DFT-r2SCAN gives YNiRhSi$_{2}$ (I$\bar{4}$m2, #119) a states at the Fermi level per eV per atom of its element (Y 4d) of 0.51, a states at the Fermi level per eV per atom of its element (Ni 3d) of 0.58, a states at the Fermi level per eV per atom of its element (Rh 4d) of 0.52 and a states at the Fermi level per eV per atom of its element (Si 3p) of 0.24.